Simulation summary

We ran r²SCAN+U on Ni3(O2)4 [R-3] and found that its bulk elastic modulus is 123 GPa.
When rhombohedral Al4 Ge2 La1 Pt1 [No. 166] is calculated with PBEsol, the bulk elastic modulus is 92 GPa.
We ran r²SCAN+rVV10 on rhombohedral Ga3 Te1 [No. 166] and found that its bulk elastic modulus is 51 GPa.
When rhombohedral Bi1 Cr1 Te2 [No. 166] is calculated with r²SCAN+rVV10, the bulk elastic modulus is 50 GPa.
We ran PET-MAD-S 1.6 (machine-learned potential) on trigonal In1 Y2 Zn6 [No. 164] and found that its bulk elastic modulus is 71 GPa.
When hexagonal Cu3 Si1 [No. 194] is calculated with r2SCAN, the bulk elastic modulus is 165 GPa.
We ran r2SCAN on Pt4CuAu [P4/mmm] and found that its bulk elastic modulus is 228 GPa.
We ran r2SCAN on orthorhombic Co2 Ga9 Sc3 [No. 71] and found that its bulk elastic modulus is 105 GPa.